Simulation summary

* Ba₂CrSbO₆ (space group Fm3̄m, No. 225): r2SCAN+U bulk over shear modulus 1.46, longitudinal sound speed 6.71 km/s, transverse sound speed 4.02 km/s, mean sound speed 4.44 km/s, Debye temperature 561 K, minimum lattice thermal conductivity 1.5 W/(m K)
* In₄SbTe₃ (space group Pm3̄m, No. 221): r2SCAN+rVV10, for the best-conducting or the mean polarisation (remark: above a zero of ε1 at 1.38 eV that is too damped to count) energy of the lowest plasmon for the best-conducting or the mean polarisation 14.08 eV
* L12 MnNi3 (space group Pm-3m), dilute Sn solute: DFT-r2SCAN (remark: it replaces Mn; with a chemical potential of -0.81 eV for the replaced atom) heat of solution from its element -0.33 eV
* Li3DySb2 (space group P-3m1), interstitial Dy, in the growth that favours it most: r2SCAN with HSE06 band edges formation energy with Fermi level at valence band top (charge +3) 1.44 eV, formation energy with Fermi level at valence band top (charge +2) 1.51 eV, formation energy with Fermi level at valence band top (charge +1) 1.60 eV, formation energy with Fermi level at valence band top (charge 0) 1.72 eV
* Eu₂FeVO₆ (space group P2₁/c, No. 14): DFT-HSE06 theoretical gap of one spin 4.18 eV
* C₂₀H₂₆N₄O₆ (space group P1̄, No. 2): r2SCAN+rVV10 mean Bader charge (C) 0.37 e, mean Bader charge (H) 0.20 e, mean Bader charge (O) -1.27 e, mean Bader charge (N) -1.27 e
* Pt10CdIn (space group Cmmm), 1 + 1 superlattice: SevenNet-0 (machine-learned potential) shear modulus (Hill average) 38.27 GPa, Young's modulus (Hill average) 108.1 GPa, Poisson's ratio (Hill average) 0.412, longitudinal speed of sound in a polycrystal 3.727 km/s, transverse speed of sound in a polycrystal 1.443 km/s, elastic Debye temperature 191.7 K
* NiRuRhIr (space group R3m, No. 160): DFT-r2SCAN field gradient Vzz (Ni) 1.14 ×10²¹ V/m², field gradient's asymmetry (Ni) 0.00, quadrupole coupling size (Ni) 4.45 MHz, highest NQR line (Ni) 2.23 MHz
* MnF2 (space group Pbcn): r2SCAN+U largest spin moment within a sphere 4.23 μB, mean spin splitting in the top 1 eV of filled states 0.030 eV, mean spin splitting in the bottom 1 eV of empty states 0.012 eV, best other order less best altermagnet 4.7 meV per magnetic atom [observed: MnF2 (rutile, P42/mnm): ordered moment 5 μB (for Mn)]
* Co₅FeS₈ (space group F4̄3m, No. 216): DFT-r2SCAN volume 15.2 Å³/atom
* Ag3Mg2SbO6 (space group P3112): DFT-r2SCAN rms displacement at 298 K (Ag, c) 0.069 Å, rms displacement at 298 K (Ag, perpendicular to c) 0.111 Å, rms displacement at 298 K (Mg, c) 0.088 Å, rms displacement at 298 K (Mg, perpendicular to c) 0.071 Å, rms displacement at 298 K (Sb, c) 0.062 Å, rms displacement at 298 K (Sb, perpendicular to c) 0.060 Å
* Rb₂UCl₅F (space group Cm, No. 8): r2SCAN+U electron density of states mass 11 m_e, effective density of conduction states at 300 K 8.6e+20 per cm³, distance to the next conduction band of its spin 0.00 eV, distance to the conduction bottom of the other spin 0.78 eV, hole mass 29 m_e, hole density of states mass 8.5 m_e
* Y₆In₃O₂(101) slab (space group I4/mmm, No. 139), slab thickness = 4.6 Å: DFT-PBEsol surface energy 1.02 J/m2
* film of Ar(111) [Fm3̄m] on Ca₃AsN(100) [Pnma]: r2SCAN+rVV10 work of separation 0.167 J/m², shortest distance across 3.09 Å, interface dipole -0.521 eV
* film of BaSrTi₂O₆(100) [I4mm] [perovskite (110)] on GaN(110) [F4̄3m]: r2SCAN+rVV10 work of separation 1.92 J/m², shortest distance across 1.88 Å
* Sr₂FeReO₆(100) slab (space group I4/m, No. 87), slab thickness = 8.3 Å: r2SCAN+rVV10 (remark: doubtful) magnetic moment 0.43 μB/atom